Crystal; Space group; Theory; Remark; Result
PrCrB4; Pbam; DFT (r2SCAN); 4f moments left out; total magnetic moment 0.00 μB/formula unit
CsFe2P2; I4/mmm; DFT (PBE); -; net magnetic moment per formula unit 0.00 μB
LiMgTiSbO6; R3; DFT (r2SCAN); -; net moment 0.00 μB per formula unit
ZnPtF6; R-3; DFT (r2SCAN); -; total spin moment per formula unit 0.00 μB
TaCo3; Fmmm; PBEsol+SOC; another spin order may be lower; net moment 2.26 μB per formula unit
CsRb2MnO4; I-4; PBEsol+SOC; another spin order may be lower; total magnetic moment per formula unit 2.00 μB
W3SbSe5; Cm; r²SCAN+rVV10; the magnetic order is undecided; total magnetic moment 0.14 μB per formula unit
V5O12; P-1; DFT (r2SCAN); -; net magnetic moment 1.00 μB per formula unit
Cs2CeF6; Fm-3m; DFT (PBEsol); -; net moment 0.00 μB/formula unit
LiTi4N5; I4/m; DFT (PBEsol); -; total magnetic moment per formula unit 0.00 μB
BaS2; I4/mcm; r²SCAN+rVV10; -; magnetic moment per formula unit 0.00 μB
ZrPt3Si; P4/nmm; DFT (r2SCAN); -; magnetic moment per formula unit 0.00 μB